We ran DFT-r2SCAN on BaGa4O7 in P6_3/m, no. 176 (calculated at 600 K) and found that its lattice thermal conductivity within one 100 nm grain (a) is 2.4 W/(m K), its lattice thermal conductivity within one 100 nm grain (b) is 2.4 W/(m K) and its lattice thermal conductivity within one 100 nm grain (c) is 2.2 W/(m K).
We ran DFT-HSE06 on the hexagonal perovskite Ba5Nb4O15(01-11) surface (outermost layer BaO, subsurface Ba, from the bulk band edges) and found that its surface ionization energy is 5.02 eV.
We ran r²SCAN+U on SrLaFe2O6 in R32, no. 155 and found that its plasma frequency is 2.49 eV, its rms Fermi velocity is 5.14 ×10⁵ m/s, its resistivity times mean free path is 42.9 ×10⁻¹⁶ Ω m², its lowest plasma frequency is 2.44 eV, its highest plasma frequency is 2.58 eV and its resistivity times mean free path along best axis is 40.8 ×10⁻¹⁶ Ω m².
When TiW7 in P4/mmm is calculated with PBEsol + SOC, the plasma energy is 5.9 eV, the root mean square Fermi speed is 0.72 ×10⁶ m/s, the coupling weighted logarithmic mean phonon energy is 20 meV, the coupling weighted root mean square phonon energy is 23 meV, the lambda times mean square phonon energy is 94 meV² and the phonon energy below which half of lambda lies is 20 meV.